Calculated properties

* Cs2LiGaCl6 (No. 164): PET-OMat-S (machine-learned potential) isotropic shear modulus μ (Hill approximation) 5.24 GPa, Young's modulus (Voigt–Reuss–Hill average) 13.62 GPa, elastic stiffness constant C11 21.72 GPa, elastic stiffness constant C12 7.99 GPa, elastic stiffness constant C13 2.44 GPa, elastic stiffness constant C33 33.11 GPa
* Al4BAs5 (No. 160): SevenNet-0 (machine-learned potential) isotropic shear modulus μ (Hill approximation) 32.18 GPa, Young's modulus (Voigt–Reuss–Hill average) 83.54 GPa, elastic stiffness constant C11 111.6 GPa, elastic stiffness constant C12 47.79 GPa, elastic stiffness constant C13 41.78 GPa, elastic stiffness constant C33 136.2 GPa
* Hf2GeSiO8 (No. 82): SevenNet-0 (machine-learned potential) isotropic shear modulus μ (Hill approximation) 91.15 GPa, Young's modulus (Voigt–Reuss–Hill average) 241.1 GPa, elastic stiffness constant C11 398.6 GPa, elastic stiffness constant C12 182.0 GPa, elastic stiffness constant C13 142.5 GPa, elastic stiffness constant C33 325.2 GPa
* AgAuPbO2 (No. 15): MACE-MPA-0 (machine-learned potential) isotropic shear modulus μ (Hill approximation) 12.99 GPa, Young's modulus (Voigt–Reuss–Hill average) 35.20 GPa, Hill-averaged Poisson ratio 0.355, polycrystalline longitudinal sound velocity 2.438 km s⁻¹, transverse sound velocity vt of the polycrystalline aggregate 1.155 km s⁻¹, elastic-constant Debye temperature TD 146.2 K